With DFT (r2SCAN), we obtain for ordered Ta0.5Nb0.5Au in #35 a unscreened plasma energy of free electrons of 6.20 eV, a least unscreened plasma energy over polarisations of 4.95 eV, a lowest plasmon of 13.59 eV, a plasmonic quality −ε1/ε2 at 633 nm of 0.11, a sunlight absorbed by an opaque piece of 36 % and a daylight through a 10 nm film of 20 %.